Calculated properties

According to DFT-r2SCAN, Sn4Pt2Sr [Pnma, No. 62] has a shortest Pt–Sn bond length of 2.74 Å and a shortest Sr–Sn bond length of 3.26 Å.

At the DFT-r2SCAN level, Na2HgO2 [I4/mmm] (at 600 K) shows a phonon thermal conductivity (κph) of 2.8 W m⁻¹ K⁻¹, an isotopically pure lattice thermal conductivity of 2.8 W m⁻¹ K⁻¹, a κ_lat (grain size 100 nm) of 2.3 W m⁻¹ K⁻¹, a lattice thermal diffusivity (D_lat) of 1.1 mm²/s, a ρc_v of 2.61 MJ/(m³ K) and a heat-capacity-weighted anharmonic phonon linewidth as a percentage of frequency of 7.5.